Simulation summary

Task: estimate the HSEsol+SOC result for the (0001) surface of In2Se (space group P63/mmc) (5.6 Å film).
Answer: surface ionization potential 4.9 eV

Task: estimate the r2SCAN+rVV10 result for CdBeTe2 (space group I-42d) (at 600 K).
Answer: phonon frequency below which 50% of the heat is carried 28 cm-1 and phonon frequency below which 90% of the heat is carried 97 cm-1

Q: What does r²SCAN give for MgAg9Zn2 (space group P4/mmm)?
A: The bulk modulus is 98 GPa.

Task: estimate the r2SCAN+rVV10 result for Ag₂Ga₂Se₃Te (space group C2, No. 5).
Answer: average Ag Bader charge 0.29 e, average Ga Bader charge 0.99 e, average Te Bader charge -0.43 e and average Se Bader charge -0.71 e

Task: estimate the r²SCAN result for Ga₂Ru₂Y (space group I4/mmm, No. 139).
Answer: volume scaling exponent of the magnetic moment 1.36 and B 140 GPa

Task: estimate the r2SCAN+U result for CuMn2O4 (space group I41/amd).
Answer: calculated bandgap energy 0.0 eV

Q: What does r²SCAN give for BaCaAg2As2 (space group P-3m1)?
A: The lattice parameter a is 4.547 Å, the lattice constant c is 8.338 Å, the density is 6.038 g/cm^3 and the average nearest-neighbor distance is 2.857 Å.

Q: What does HSE give for Mo₁₅S₁₉Sn₂ (space group P6₃/m, No. 176)?
A: The calculated bandgap energy is 0.0 eV.

Q: What does LDA give for MgBiS2I (space group C2/m)?
A: The formation energy from the elements is -0.9 eV per atom.

Task: estimate the r²SCAN result for BaCsO₂₀Rb₅Si₈ (space group Pm, No. 6).
Answer: average sound velocity v_m 2.61 km s⁻¹, highest acoustic velocity v_max over all propagation directions 5.22 km s⁻¹, minimum acoustic velocity v_min over all propagation directions 1.78 km s⁻¹, polycrystalline acoustic impedance 14.7 MRayl and Cahill's glass limit of the phonon thermal conductivity at room temperature 0.70 W/(m·K)

Q: What does HSE give for Cu₂LaMg (space group R3̄m, No. 166)?
A: The calculated bandgap energy is 0.0 eV.

Task: estimate the r²SCAN result for Sc4Ru3Cu (space group P4/mmm).
Answer: DOS at the Fermi level 0.47 per eV per atom

Task: estimate the GGA-PBEsol result for BaSb4O6 (space group P4/mmm).
Answer: volume per atom 16 Å³/atom

Q: What does PBEsol+U give for BaF₆Mn₂ (space group P3̄1m, No. 162) (parallel magnetic moments)?
A: The magnetization M is 1.1 μB per atom.

Task: estimate the r²SCAN result for the Mössbauer signal from 193Ir nuclei in InIrSn₃ (space group Pmma, No. 51).
Answer: isomeric shift of iridium referred to Ir metal -0.48 mm/s

Q: What does r2SCAN+SOC give for CuF₃ (space group C2/m, No. 12) (ε_biax = -2.4% in the (001) plane)?
A: The magnetization M is 0.5 μB per atom.